DFT results

DFT (HSE06) predicts that MgTiVO4 (space group Imma) (start: HSE06) has a band gap of the HSE06 run from which G0W0 starts of 1.91 eV.